DFT results

| Compound | Symmetry | Case | Functional | Result |
|---|---|---|---|---|
| monoclinic TiZn2Al5 | C2/m | (010) in-plane biaxial strain of +2%, no out-of-plane cell relaxation | PBEsol+DMFT | electronic heat capacity coefficient γ 6.424 mJ/(mol K²) |
| orthorhombic CoPtGa2O6 | Pnnm | - | PET-OMat, harmonic, at constant volume, on a structure that the potential relaxed and DFT didn't | harmonic heat capacity at 298 K by a learned potential 190 J/(mol K) |
| tetragonal NdRuAsO | P4/nmm | - | r²SCAN | energy above hull 0.0 meV/atom; states at Fermi level 0.22 per eV per atom; unenhanced Sommerfeld coefficient 2.08 mJ/(mol K²); density 7.96 g/cm³ |
| tetragonal Ni2IrZnB | P4/mmm | - | r²SCAN | energy above hull 111 meV/atom; cohesive energy 5.00 eV/atom; states at Fermi level 0.13 per eV per atom; unenhanced Sommerfeld coefficient 1.50 mJ/(mol K²); density 11 g/cm³; formation energy with spin-orbit coupling -0.170 eV/atom |
| Ti2NbMn2 | Cmcm | - | r²SCAN | energy above hull 60 meV/atom; cohesive energy 4.49 eV/atom; states at Fermi level 0.56 per eV per atom; unenhanced Sommerfeld coefficient 6.60 mJ/(mol K²); density 6.95 g/cm³ |
| Na4Ga3Si3O12Br sodalite | - | - | r²SCAN | isochoric heat capacity (50 K) 83 J/(mol K); isochoric heat capacity (100 K) 196 J/(mol K); isochoric heat capacity (200 K) 334 J/(mol K); isochoric heat capacity (298 K) 412 J/(mol K); isochoric heat capacity (600 K) 515 J/(mol K); isochoric heat capacity (1000 K) 550 J/(mol K) |
| tetragonal Ta4NbSe4 | I4/m | - | PBEsol+DMFT | electronic heat capacity coefficient γ 12.303 mJ/(mol K²) |
| orthorhombic Zr3BN5 | Pbam | - | PET-MAD, harmonic, on a structure that the potential relaxed and DFT didn't | ratio of the lowest phonon gap's upper edge to its lower (1 if there is no gap) by a learned potential 1.21; zero-point energy by a learned potential 82.2 meV per atom; vibrational entropy at 298 K by a learned potential 144.0 J/(mol K) |
| cubic TaVRuGa | F-43m | - | r²SCAN | energy above hull 11 meV/atom; cohesive energy 5.90 eV/atom; states at Fermi level 0.11 per eV per atom; unenhanced Sommerfeld coefficient 1.00 mJ/(mol K²); density 11.21 g/cm³; formation energy with spin-orbit coupling -0.462 eV/atom |
| monoclinic V3MnRh6 | P21/m | - | r²SCAN | energy above hull 39 meV/atom; cohesive energy 5.39 eV/atom; states at Fermi level 0.66 per eV per atom; unenhanced Sommerfeld coefficient 15.6 mJ/(mol K²); density 10.09 g/cm³ |
| orthorhombic CoMnTe | Cmcm | - | r2SCAN+rVV10 | energy above hull 305 meV/atom; cohesive energy 3.73 eV/atom; states at Fermi level 0.59 per eV per atom; unenhanced Sommerfeld coefficient 4.14 mJ/(mol K²); density 7.03 g/cm³; formation energy with spin-orbit coupling -0.071 eV/atom |
| hexagonal MoNiRu | P-6m2 | - | PBEsol+DMFT | electronic heat capacity coefficient γ 14.886 mJ/(mol K²) |